TlDySe2 (space group R-3m, #166), Se antisite on the Tl site, in the growth that favours it most; r2SCAN+rVV10 with HSE06 band edges (remark: further charges may be stable); formation energy with Fermi level at valence band top (charge +1) 2.02 eV; formation energy with Fermi level at valence band top (charge 0) 1.23 eV; formation energy with Fermi level at valence band top (charge -1) 1.24 eV; formation energy with Fermi level at valence band top (charge -2) 2.32 eV; formation energy with Fermi level at valence band top (charge -3) 3.23 eV
ScIr2Ga4 (space group R-3m, #166); r²SCAN; states at the Fermi level 0.42 per eV per atom
CdS0.4375Se0.5625/CdS interface, pseudomorphic on InP(001); HSE06+SOC; electron barrier from the first layer into the second 0.086 eV; hole barrier from the first layer into the second 0.405 eV; theoretical first layer's gap 1.601 eV; theoretical second layer's gap 2.092 eV
In5PBi2Sb2 (space group R3m, #160); PBEsol; formation energy 0.00 eV per atom
rubidium silicofluoride (space group Fm-3m, #225), (110) facet, 5.9 Å film; optB88-vdW (remark: doubtful: it includes the strain energy of another functional's geometry); surface energy 0.35 J/m²
Li4YOsO6 (space group C2, #5), recoil-free γ-ray resonance absorption by osmium-189; r²SCAN; isomer shift against a source of ¹⁸⁹Ir (Os) -0.08 mm/s
VW4Mo (space group C2/m); r²SCAN; states at Fermi level with spin-orbit coupling 0.40 per eV per atom
YbTe (space group Fm-3m); HSE06; formation energy -1.80 eV per atom